DFT results

With SevenNet-0 (machine-learned potential), we obtain for AlAs3BGa in Cm a unit cell volume (12 atoms) of 239.3 Å³.